When Ag3Al5 (space group Pmmm) is calculated with EAM (force field), the unit-cell volume is 133.7 Å³ and the number of atoms in the cell is 8.
We ran r2SCAN+rVV10 on MoZrTe4 (space group P-6m2) and found that its unit-cell volume is 170.2 Å³ and its number of atoms in the cell is 6.
When ZnInNO (space group Pca21) is calculated with r²SCAN, the unit-cell volume (Z = 4) is 218.8 Å³.
When Zn2BaSi2O7 (space group Cmcm) is calculated with GGA-PBEsol, the unit-cell volume (48 atoms) is 672.5 Å³ and the volume per atom is 14.01 Å³.
When Zn3Rh4W (space group P4/mmm) is calculated with r²SCAN, the unit-cell volume (8 atoms) is 109.7 Å³.
We ran r²SCAN on SnPbHg2S4 (space group Cmmm) and found that its unit-cell volume is 368.4 Å³, its number of formula units Z is 2 and its volume per atom is 23.03 Å³.
We ran r²SCAN on Ni4SrSi (space group Pnma) and found that its unit-cell volume is 356.2 Å³ and its number of formula units Z is 4.
We ran GGA-PBEsol on Al2Pt2LaAg (space group P-3m1) and found that its unit-cell volume (Z = 1) is 113.1 Å³.
When MnNaF4 (space group P21/c) is calculated with PBE+U, the unit-cell volume (Z = 2) is 163.6 Å³.
We ran GGA-PBE on SnO (stannous oxide) (space group P31c) and found that its unit-cell volume (16 atoms) is 331.8 Å³ and its volume per atom is 20.74 Å³.
When SnPdNi2 (space group Fm-3m) is calculated with PET-OMat-S (machine-learned potential), the unit-cell volume is 226.3 Å³ and the number of atoms in the cell is 16.
When LiCa6Ni3O12 (space group R-3) is calculated with r²SCAN, the unit-cell volume (hexagonal axes) is 1469 Å³, the number of formula units Z is 6 and the volume per atom is 11.13 Å³.
When Sr3BaS4 (space group Pm-3m) is calculated with PET-MAD-S 1.6 (machine-learned potential), the unit-cell volume is 233.1 Å³, the number of formula units Z is 1 and the volume per atom is 29.14 Å³.
We ran r²SCAN on MgZr4N5 (space group C2/m) and found that its unit-cell volume (20 atoms) is 235.6 Å³ and its volume per atom is 11.78 Å³.
We ran r2SCAN+rVV10 on LiCa2IBr2ClF (space group P21/m) and found that its unit-cell volume is 438.7 Å³ and its number of atoms in the cell is 16.
When TiHfOS (space group P63mc) is calculated with r²SCAN, the unit-cell volume is 105.1 Å³ and the number of atoms in the cell is 8.
When BaZn2Ga5 (space group Immm) is calculated with GGA-PBEsol, the unit-cell volume is 315.6 Å³ and the number of atoms in the cell is 16.
When Li2GeSe3 (space group Cc) is calculated with DFT-LDA, the unit-cell volume is 537.7 Å³ and the number of formula units Z is 4.
When Ga2AuLa (space group R-3m) is calculated with HSE03, the unit-cell volume (hexagonal axes, Z = 3) is 268.7 Å³.
When wurtzite indium(III) antimonide is calculated with GGA-PBEsol, the unit-cell volume (4 atoms) is 138.0 Å³.
When Al3V2 (space group P-1) is calculated with GGA-PBEsol, the unit-cell volume is 71.18 Å³ and the number of atoms in the cell is 5.
We ran GGA-PBEsol on AlNiMnTi (space group F-43m) and found that its unit-cell volume is 196.0 Å³ and its number of formula units Z is 4.
We ran r2SCAN+rVV10 on CuCdSCl (space group P2/m) and found that its unit-cell volume is 167.4 Å³ and its number of formula units Z is 2.
We ran PET-OMAD-S (machine-learned potential) on AlSnLuC2 (space group P-4m2) and found that its unit-cell volume is 85.01 Å³, its number of atoms in the cell is 5 and its volume per atom is 17.00 Å³.